K2PdAs2 [Cmcm, No. 63] by DFT-r2SCAN -> volume of the unit cell (Z = 4) 564.0 Å³, volume per atom 28.20 Å³
antifluorite magnesium stannide by DFT-PBEsol -> volume of the unit cell 306.3 Å³, number of formula units Z 4, volume per atom 25.52 Å³
CaAu2GeS4 [I222, No. 23] by DFT-HSE06 -> unit cell volume 405.3 Å³, number of formula units Z 2
MoP2 (molybdenum diphosphide) [C2/m, No. 12] by DFT-r2SCAN -> unit cell volume 175.8 Å³, number of formula units Z 4
half-Heusler LiCdP [F-43m, No. 216] by DFT-r2SCAN -> conventional cell volume (12 atoms) 225.7 Å³
NiWF6 [R-3, No. 148] by PET-OMat-S (machine-learned potential) -> unit-cell volume (hexagonal axes) 342.4 Å³, number of atoms in the cell 24
double perovskite Cs2AgInF6 [Fm-3m] by DFT-r2SCAN -> unit-cell volume 742.4 Å³, number of atoms in the cell 40
InCuO [Cmme, No. 67] by DFT-PBE -> cell volume V 223.9 Å³, number of formula units Z 4, volume per atom 18.66 Å³
SrAu4In2 [I4/mmm, No. 139] by DFT-r2SCAN -> conventional cell volume (Z = 2) 301.5 Å³, volume per atom 21.53 Å³
WMoN [P4/nmm, No. 129] by WC -> conventional cell volume 71.45 Å³, number of formula units Z 2
NaO3 (sodium ozonide) [Imm2, No. 44] by r2SCAN+U -> volume of the unit cell (8 atoms) 103.5 Å³
CaCd5P4 [P-3m1, No. 164] by PET-OMat-S (machine-learned potential) -> volume of the unit cell (10 atoms) 223.9 Å³
NiHI [P63/mmc, No. 194] by DFT-PBE -> cell volume (Z = 2) 109.1 Å³
Cu37In3Ga6Si6 [R3m, No. 160] by DFT-r2SCAN -> unit-cell volume (hexagonal axes) 1956 Å³, number of atoms in the cell 156
Ga3AlN4 [P3m1, No. 156] by PET-MAD-S 1.6 (machine-learned potential) -> unit cell volume 89.10 Å³, number of atoms in the cell 8
Li3P [Pm-3n] by MACE-MPA-0 (machine-learned potential) -> unit cell volume 108.4 Å³, number of atoms in the cell 8
(SCl2)(Br2) [Pmmn, No. 59] by r2SCAN+rVV10 -> volume of the conventional unit cell 293.9 Å³, number of formula units Z 2
CrCS [Pmn21, No. 31] by MACE-MPA-0 (machine-learned potential) (remark: doubtful: it relaxed to a cell whose proportions differ from the given one's by over 8%) -> cell volume V 72.26 Å³, number of atoms in the cell 6
Cu2In3Sn [P-4m2, No. 115] by DFT-r2SCAN -> volume of the unit cell 126.4 Å³, number of formula units Z 1, volume per atom 21.07 Å³
BaNiO3 (barium nickelate) [R-3m, No. 166] by r2SCAN+U -> unit-cell volume (hexagonal axes, Z = 21) 1365 Å³
Na3Co3Al2O9 [P321, No. 150] by r2SCAN+U -> unit cell volume 173.1 Å³, number of formula units Z 1
Fr9SbAs2 [Immm, No. 71] by DFT-PBEsol -> cell volume V 1108 Å³, number of formula units Z 2, volume per atom 46.16 Å³
InAlPSb [Pmm2, No. 25] by DFT-PBE -> volume of the unit cell 111.8 Å³, number of formula units Z 1, volume per atom 27.96 Å³
MgGeIrO6 [P-31c] by DFT-r2SCAN -> volume of the unit cell 191.0 Å³, number of atoms in the cell 18